Calculated properties

Formula, Symmetry, System, Functional, Remark, Result
Fe4ZnGaC2, P-6m2, -, DFT-r2SCAN, -, elastic tensor component C11 338 GPa; elastic tensor component C12 102 GPa; elastic tensor component C13 120 GPa; elastic tensor component C33 322 GPa; elastic tensor component C44 94.0 GPa
F-43m CdTe(110) on F-43m BN(110), -, -, r²SCAN+rVV10, -, work per unit area to separate the interface into two free surfaces 0.26 J/m²; d_min (film–substrate) 3.23 angstrom; interface dipole (ID) -0.21 eV
amorphous Al2O3, -, "F_O, averaged over sites, EF = E_VBM, relative to F2 and O2 molecules", DFT-HSE06, this method failed its lab check; a learned potential made the glass; the carrier often lies away from the defect, formation energy of the defect with charge -1 6.84 eV
Rh5Ga2As, Pbam, -, DFT-r2SCAN, -, ρλ figure of merit along the worst transport axis 22.1 ×10⁻¹⁶ Ω m²